First-principles data

DFT-PBEsol predicts that Cu2SiSSe2 (Cmc2_1) has a unit cell volume of 461.4 Å³ and a number of atoms in the cell of 24.

DFT-r2SCAN gives NaSnIrH6 (P3m1) a unit cell volume of 102.7 Å³ and a number of atoms in the cell of 9.

PET-MAD-S 1.6 (machine-learned potential) predicts that cubic KCdF3 (Pm-3m) has a unit cell volume (Z = 1) of 83.79 Å³ and a volume per atom of 16.76 Å³.

DFT-r2SCAN gives K2CdP2O7 (P-421m) a unit cell volume (24 atoms) of 381.6 Å³ and a volume per atom of 15.90 Å³.

DFT-r2SCAN predicts that Tl2Hg3Se4 (C2/c) has a unit cell volume (Z = 4) of 1054 Å³ and a volume per atom of 29.29 Å³.

DFT-r2SCAN gives Pb2HgO2(SO4) (P-1) a unit cell volume of 333.4 Å³ and a number of formula units Z of 2.

HSE06+D3 predicts that UTeO6 (Cmcm) has a unit cell volume (64 atoms) of 1092 Å³.

SG4 gives Ca5Bi2OSe (P4/mmm) a unit cell volume of 236.8 Å³ and a number of formula units Z of 1.

r2SCAN+U+rVV10 gives WOF3 (C2) a unit cell volume of 258.2 Å³ and a number of formula units Z of 4.

DFT-r2SCAN gives ordered K0.5Na0.5Cu3S2 (R-3m) a unit cell volume (hexagonal axes) of 806.4 Å³ and a number of atoms in the cell of 36.

r2SCAN+rVV10 gives Cu2Se3 (Pnnm) a unit cell volume of 405.6 Å³ and a number of atoms in the cell of 20.

DFT-r2SCAN gives AlOF (P-6m2) a unit cell volume (3 atoms) of 30.87 Å³.